Calculated properties

Crystal, Symmetry, Case, Theory, Result
orthorhombic Sc₂S₃, #70, Pd on the Sc site (Pd_Sc), "the study of a defect (r2SCAN, against HSE06's band edges)", "formation energy of the defect with the Fermi level at mid-gap, under growth conditions that favour it 1.10 eV"
orthorhombic CaZrO3, Pnma, interstitial Al, "the study of a defect (r2SCAN, against HSE06's band edges, with one trapped carrier's self-interaction removed)", "formation energy of the defect with the Fermi level at mid-gap, under growth conditions that favour it -0.99 eV; ΔEf of the interstitial (EF at mid-gap, μ of the pure element) -1.45 eV"
ZrSnO4, Cmmm, interstitial Zn, "the study of a defect (r2SCAN, against HSE06's band edges)", "formation energy of the defect with the Fermi level at mid-gap, under growth conditions that favour it -0.11 eV; ΔEf of the interstitial (EF at mid-gap, μ of the pure element) -0.58 eV"
orthorhombic Ba₃TaAs₃O, #62, K on the Ba site (K_Ba), "the study of a defect (r2SCAN+rVV10, against HSE06's band edges, with one trapped carrier's self-interaction removed)", "formation energy of the defect with the Fermi level at mid-gap, under growth conditions that favour it 0.35 eV"
monoclinic AgGeSiP₃, #8, S in an interstitial position (Sᵢ), "the study of a defect (r2SCAN, against HSE06's band edges)", "formation energy of the defect with the Fermi level at mid-gap, under growth conditions that favour it 2.31 eV; ΔEf of the interstitial (EF at mid-gap, μ of the pure element) 1.34 eV"
Ti2Sn3O10, Cmm2, Fe on Ti's site, "the study of a defect (r2SCAN, against HSE06's band edges)", "formation energy of the defect with the Fermi level at mid-gap, under growth conditions that favour it 0.61 eV"
Bi2(SeO3)2(SeO4), C2/c, Sn on Bi's site, "the study of a defect (r2SCAN, against HSE06's band edges)", "formation energy of the defect with the Fermi level at mid-gap, under growth conditions that favour it 2.21 eV"
rhombohedral ordered LiTa₀.₁₂₅Nb₀.₈₇₅O₃, #146, Rh on the Ta site (Rh_Ta), "the study of a defect (r2SCAN, against HSE06's band edges)", "formation energy of the defect with the Fermi level at mid-gap, under growth conditions that favour it 1.45 eV"